Simulation summary

Calculations on La3RhSn5 (P-62m, no. 189) with r2SCAN yield a ΔH_f of -0.77 eV atom⁻¹.

Calculations on K2AlRhSeS3 (Cm, no. 8) (periodic 1/1 multilayer) with AM05 (remark: doubtful: it includes the strain energy of another functional's geometry) yield a ΔH_f of -0.90 eV atom⁻¹.

With r2SCAN, we obtain for Ti2RuZn (P4/mmm, no. 123) a ΔH_f of -0.52 eV atom⁻¹.

Calculations on ordered CuGa0.5Al0.5 (Pmmn, no. 59) with r2SCAN yield a ΔH_f of -0.11 eV atom⁻¹.